DFT results

r²SCAN run on Sc₄PdPtCu₂ (R-3m) finished: elastic tensor component C11 = 174 GPa, elastic tensor component C12 = 89.4 GPa, elastic tensor component C13 = 84.3 GPa, elastic tensor component C33 = 179 GPa, elastic tensor component C44 = 37.8 GPa, elastic tensor component C14 = -6.6 GPa
r²SCAN run on HgP₄ (P-3m1) finished: r2SCAN λep at 0.1 e⁻/atom doping = 0.99, α²F-weighted log-average phonon energy from r2SCAN with 0.1 excess electrons per atom = 13.4 meV, superconducting Tc from an anisotropic r2SCAN calculation with 0.1 extra electrons/atom = 14.1 K, r2SCAN superconducting transition temperature at a doping of 0.1 electrons per atom = 11.1 K
r2SCAN+rVV10 run on Rb4GaBr5 (I4) finished: volume per atom = 38.2 A^3/atom
WC run on In₂Al₂PSbAs₂ (Pm) finished: volume per atom = 26.6 A^3/atom
r²SCAN run on La₂Zn₅Pb (Cmcm) finished: density of electronic states at εF = 0.46 per eV per atom
r²SCAN run on Ba2Pd8As (Amm2) finished: volume-normalized absorption cross section of a small nanosphere in water (400–700 nm) = 19 μm²/μm³, volume-normalized absorption cross section of a small nanosphere in water (700–1350 nm) = 5.5 μm²/μm³
PBEsol+DMFT run on Fe₃Co₄Ge (P4/mmm), Pt dopant on a Co site (PtCo), 1 of 16 replaced finished: maximum PM-phase persistent d-shell moment = 2.564 μ_B, maximum equal-time d-shell moment = 2.772 μ_B
r2SCAN+U+rVV10 run on Co(OH)₂(110) (C2/m), terminated by OH over Co, from the bulk band edges finished: E_vac − E_CBM = 1.35 eV
r2SCAN+rVV10 shifted to the HSE06 gap run on SnH₃SBr₃ (Pmc2₁) finished: calculated absorption onset relative to the band gap = 0.06 eV, photon energy hν at the 10 per micron onset of direct absorption = 2.34 eV, absorption coefficient at 589 nm from direct transitions = 7.2 per μm, ideal PCE at 0.5 μm absorber thickness (direct transitions only) = 30.6 %
r2SCAN+rVV10 run on NbSeCl₃ (P2/c) finished: E_hull = 0.0 meV/atom, cohesive energy of the solid = 4.08 eV per atom, D_calc = 3.73 g/cm^3
r2SCAN+rVV10 run on NaTlBeI₄ (P2₁/m) finished: E_hull = 19 meV/atom, cohesive energy of the solid = 2.78 eV per atom, D_calc = 5.05 g/cm^3, formation energy per atom including spin-orbit coupling = -0.854 eV per atom
r2SCAN+rVV10 run on monoclinic ZnAs₂(100)/orthorhombic perovskite BaTiO₃(100) stack finished: separation work = 0.615 J/m², minimum atom–atom distance between film and substrate = 2.01 Å, interfacial dipole = 0.240 eV
r²SCAN run on PuH2 (Fm-3m), W substituting for Pu, 1 in 8 (remark: not the ground state) finished: energy of substitution = 3.42 eV
r²SCAN run on La₂Rh₄Ge₃As (P-4m2) finished: dNN(Rh–As) = 2.48 Å, dNN(Rh–Ge) = 2.48 Å, dNN(La–Ge) = 3.23 Å
r²SCAN run on BaCu₈P₄ (I4/m) finished: volume-normalized absorption cross section of a small nanosphere in water (400–700 nm) = 13 μm²/μm³, volume-normalized absorption cross section of a small nanosphere in water (700–1350 nm) = 8.2 μm²/μm³
r²SCAN run on Mo₂CoB₂ (P4/mbm) finished: Drude plasma frequency = 3.37 eV, root-mean-square Fermi velocity = 3.00 ×10⁵ m/s, maximum plasma energy ħω_p = 3.43 eV